tetragonal B2CoFeY [I-4m2] was studied in DFT (r2SCAN), where its Vzz(Y) equals -11.5 ×10²¹ V/m², its quadrupole asymmetry parameter for yttrium equals 0.00, its Vzz(Fe) equals 5.12 ×10²¹ V/m², its quadrupole asymmetry parameter for iron equals 0.00, its Vzz(Co) equals 3.92 ×10²¹ V/m² and its quadrupole asymmetry parameter for cobalt equals 0.00. Co2TeO6 [P42/mnm] was studied in r²SCAN+U, where its compression modulus equals 244 GPa. monolayer Bi2Te3 on graphite was studied in r²SCAN+rVV10, where its work of adhesion W_adh for rigid separation equals 0.269 J m-2, its WF of the contact equals 4.312 eV and its sheet-induced vacuum level shift equals 0.256 eV. Within SevenNet-0 (machine-learned potential), cubic GeH6Sr [Fm-3m] is found to have an E_f of -0.07 eV per atom.